First-principles data

HSE06+BSE gives KPtO6I (space group P312) a lowest optically allowed excitonic transition energy of 3.241 eV.
G0W0+BSE gives SrPdF<sub>6</sub> (space group #225) a lowest optically allowed excitonic transition energy of 5.300 eV.
G0W0+BSE predicts that SiC<sub>2</sub>N<sub>4</sub> (space group #224) (ε<sub>biax</sub> = +2.4% in the (111) plane) (remark: doubtful: the result may have an error that comes from the set-up or the analysis) has a lowest optically allowed excitonic transition energy of 5.561 eV, an E<sub>onset</sub> (α = 10 μm⁻¹) of 5.471 eV, a reflectivity at 589 nm of 5.807 % and an index of refraction at 589 nm of 1.635.